Calculations on NiRhAl [P3m1] with MACE-MPA-0 (machine-learned potential) yield a volume of the unit cell (Z = 1) of 39.11 Å³.
Calculations on monoclinic La₂BiV₃O₁₂ [C2/c] with r²SCAN yield a volume of the unit cell of 953.3 Å³, a number of formula units Z of 4 and a volume per atom of 13.24 Å³.
With SOGGA11-X, we obtain for tetragonal AgHg₂AlS₄ [I4̄2m] a volume of the unit cell of 388.2 Å³ and a number of formula units Z of 2.
With PET-OMat-S (machine-learned potential), we obtain for Ag2PbSTe2 [Cmc21] a volume of the unit cell of 771.9 Å³, a number of formula units Z of 4 and a volume per atom of 32.16 Å³.